Simulation summary

BiTaO4 (space group P-4m2)
functional: SevenNet-0 (machine-learned potential)
conventional cell volume (6 atoms): 75.86 Å³

PtPdGe2 (space group Pmn21, no. 31)
functional: DFT-PBE
conventional cell volume: 133.9 Å³
number of atoms in the cell: 8

NdMg2Ag (space group Fm-3m, no. 225)
functional: DFT-r2SCAN
conventional cell volume (16 atoms): 363.0 Å³

CsNaTl6Sr12O16 (space group P3m1, no. 156)
functional: r2SCAN+rVV10
conventional cell volume (36 atoms): 705.2 Å³
volume per atom: 19.59 Å³

IrPd2NiSi2 (space group P3m1, no. 156)
functional: DFT-PBEsol
conventional cell volume: 82.48 Å³
number of atoms in the cell: 6
volume per atom: 13.75 Å³

CaHfCl6 (space group P312)
functional: r2SCAN+rVV10
conventional cell volume (8 atoms): 227.5 Å³
volume per atom: 28.44 Å³

SnF3Br (space group Pmmn, no. 59)
functional: r2SCAN+D3(BJ)
conventional cell volume: 194.1 Å³
number of formula units Z: 2

HfZr2TiO8 (space group P-4m2, no. 115)
functional: SevenNet-0 (machine-learned potential)
conventional cell volume: 134.3 Å³
number of formula units Z: 1

BiMnF6 (space group C2/m)
functional: r2SCAN+U+rVV10
conventional cell volume (16 atoms): 200.3 Å³

Fe2CoPt5 (space group P4/mmm, no. 123)
functional: DFT-r2SCAN
conventional cell volume (8 atoms): 113.4 Å³

Mg2La3Ag (space group P4/mmm, no. 123)
functional: DFT-HSE06
conventional cell volume: 181.9 Å³
number of formula units Z: 1

fluorite-type SiO2 (space group Fm-3m)
functional: DFT-PBE
conventional cell volume (Z = 4): 96.87 Å³

Y3Zr5N8 (space group R-3m, no. 166)
functional: DFT-r2SCAN
conventional cell volume (hexagonal axes, Z = 3): 617.3 Å³

Na2NiH6 (space group Fm-3m, no. 225)
functional: r2SCANh
conventional cell volume (36 atoms): 347.8 Å³
volume per atom: 9.660 Å³

CaPbTe2 (space group Cmmm, no. 65)
functional: PET-OMat-S (machine-learned potential)
conventional cell volume: 273.4 Å³
number of atoms in the cell: 8

Y2Sc2Cu4O4TeSe3 (space group I4mm)
functional: SevenNet-0 (machine-learned potential)
conventional cell volume: 522.1 Å³
number of formula units Z: 2
volume per atom: 16.31 Å³

VNiSb (space group F-43m)
functional: r2SCAN+rVV10
conventional cell volume (Z = 4): 199.7 Å³

ZnWTeO6 (space group I222)
functional: DFT-r2SCAN
conventional cell volume (Z = 4): 532.8 Å³

Hg2SiF6 (space group P-1, no. 2)
functional: r2SCAN+rVV10
conventional cell volume: 128.4 Å³
number of atoms in the cell: 9

GdCuZn2Cr8S16 (space group R3m, no. 160)
functional: DFT-r2SCAN
conventional cell volume (hexagonal axes, 84 atoms): 1551 Å³

Na2LiRh3O6 (space group C2/m, no. 12)
functional: DFT-r2SCAN
conventional cell volume: 248.4 Å³
number of atoms in the cell: 24
volume per atom: 10.35 Å³

CdSn2O3 (space group P4/nmm, no. 129)
functional: DFT (LDA)
conventional cell volume: 216.5 Å³
number of formula units Z: 2
volume per atom: 18.05 Å³

Th11Fe12C18 (space group I-43m, no. 217)
functional: DFT-r2SCAN
conventional cell volume: 1164 Å³
number of formula units Z: 2

InGa5As3Bi3 (space group P3m1, no. 156)
functional: PET-OMat-S+D3(BJ) (machine-learned potential)
conventional cell volume (12 atoms): 341.9 Å³

FePt2Ge (space group Fm-3m)
functional: DFT (LDA)
conventional cell volume (Z = 4): 224.7 Å³

brannerite-type MgV2O6 (space group C2/m)
functional: DFT-r2SCAN
conventional cell volume: 202.3 Å³
number of formula units Z: 2
volume per atom: 11.24 Å³

wurtzite InAs (space group P63mc)
functional: RPBE
conventional cell volume: 122.5 Å³
number of atoms in the cell: 4

Mg5O4Te (space group P-421m, no. 113)
functional: DFT-r2SCAN
conventional cell volume: 325.8 Å³
number of atoms in the cell: 20

Ti5NbRh6 (space group Immm)
functional: DFT-r2SCAN
conventional cell volume: 355.7 Å³
number of atoms in the cell: 24

CsBa2 (space group P63/mmc, no. 194)
functional: DFT (LDA)
conventional cell volume (12 atoms): 809.6 Å³

Sr2HfS4 (space group I4/mmm, no. 139)
functional: AM05
conventional cell volume: 355.7 Å³
number of formula units Z: 2

Ca2Rh5InGe2 (space group P4/mbm, no. 127)
functional: DFT-r2SCAN
conventional cell volume: 342.0 Å³
number of atoms in the cell: 20